[r2SCAN+rVV10] KLaGeS4 [P21]: mean K Bader volume = 21.7 Å^3, mean La Bader volume = 21.0 Å^3, mean Ge Bader volume = 12.2 Å^3, mean S Bader volume = 32.1 Å^3